Computed values

Mg4NiZn [I4/mcm] by DFT-r2SCAN -> resistivity times mean free path along worst axis 14.5 ×10⁻¹⁶ Ω m²
RuPdIn2 [P4/mmm] by DFT-r2SCAN -> resistivity times mean free path along worst axis 25.3 ×10⁻¹⁶ Ω m²
MgRh6Bi4 [P-6m2] by DFT-r2SCAN -> resistivity times mean free path along worst axis 24.7 ×10⁻¹⁶ Ω m²
ordered Mg2In2.5Ga0.5 [P4/mmm] by DFT-r2SCAN -> resistivity times mean free path along worst axis 13.5 ×10⁻¹⁶ Ω m²